Simulation summary

| formula | symmetry | theory | result |
|---|---|---|---|
| Hf3Zr2Co2 | C2/m | r2SCAN | site moments (Zr) 0.04 μB; site moments (Co) 0.79 μB |
| Sr3RhRu2O9 | P-3m1, no. 164 | r2SCAN | site moments (Rh) 0.48 μB; site moments (Ru) 1.41 μB |